Calculated properties

At the r2SCAN meta-GGA level, Ba5Ag2Zn5 (C2/m) shows a number of 5p electrons per barium atom in filled states of 6.0, a DOS-weighted average of E − EF over occupied Ba 5p states of -14.24 eV, a number of 4d electrons per silver atom in filled states of 9.9, a DOS-weighted average of E − EF over occupied Ag 4d states of -5.23 eV, a number of 3d electrons per zinc atom in filled states of 10 and a DOS-weighted average of E − EF over occupied Zn 3d states of -7.42 eV. According to G0W0 from r2SCAN, c-zirconium(IV) nitride (I-43d) (at the r2SCAN geometry) has a theoretical VBM–CBM gap of 1.47 eV. In experiments on it, the band gap is 1.6 eV (cubic (c-Zr3N4)). At the r2SCAN meta-GGA level, Mg2Pd4Pt2B (I4/mmm) shows an electric field gradient Vzz at B of -0.57 ×10²¹ V/m², a boron electric field gradient (EFG) asymmetry parameter of 0.00, a B quadrupolar coupling constant CQ (absolute value) of 0.557 MHz and a highest NQR transition frequency for B of 0.279 MHz. At the DFT (PBEsol) level, Y2MnRe3Al4C2 (Fmmm) (on the lattice of Y2MnFe3Al4C2) shows a lowest zone-center optical phonon frequency (negative if imaginary) of -34.95 cm⁻¹. According to r2SCAN meta-GGA, Ba2LuWO6 (C2/m) (remark: without LO-TO splitting) has a highest Γ-point phonon frequency of 799 cm⁻¹. At the r2SCAN meta-GGA level, TiFe2P2 (P-3m1) (remark: The state that began with all its spins parallel has moments of quite other sizes, and lies 35 meV per spin above this order in r2SCAN, which is far more than in the model. So its spins don't follow the model, and none of these values can be relied on) shows a mean Fe spin magnetic moment including the spin polarization it induces of 2.14 μ_B. According to r2SCAN + SOC, Ag2Al2Se3S (C2) has a SOC-induced valence-band spin splitting of 25 meV, a valence-band linear Rashba/Dresselhaus spin-splitting coefficient of 0.27 eV Å and a spin splitting of the conduction band of 0.00 meV. At the r2SCAN+U level, a BaFeF4(010) slab (Cmc2_1) (terminated by F over F and Ba) shows an ESS − EV (filled surface states) of 0.18 eV and a mean in-plane tensile surface stress of 0.0 N/m. According to r2SCAN+rVV10, Ga2GeBr8 (C2/m) has a hole effective mass at 6° from the a* axis of 1.5 m0, a hole eff. mass (b direction) of 3.8 m0 and a hole band mass in a direction inclined at 6° to [001] of 5.0 m0. According to HSE06 hybrid DFT, Ti2Ta2N3 (I4/mmm) has a lowest zone-center optical phonon frequency (negative if imaginary) of 118.1 cm⁻¹. At the r2SCAN meta-GGA level, Fe2ReAl (P4/mmm) shows a cell volume per atom of 12.9 Å³/atom. At the r2SCAN meta-GGA level, Lu3Mg2GaGe2O12 (P1) shows a theoretical VBM–CBM gap of 4.61 eV. According to r2SCAN+rVV10, Ba6GeO2 (C2/m) has a Ge magnetic moment of -0.05 μ_B. According to r2SCAN + SOC, Zr2VMn3 (P63/mmc) has an orbital magnetic moment of vanadium with spins along the a axis of -0.025 μ_B. According to HSE06 hybrid DFT, Zr2AlC (R3m) (keeping the Ti2AlC lattice) has a lowest zone-center optical phonon frequency (negative if imaginary) of 223.9 cm⁻¹. At the r2SCAN, from the optical spectrum level, Th2P3S (Pmma) (wavelength: 633, thickness: 10) shows a Drude plasma energy ħω_p of 4.09 eV.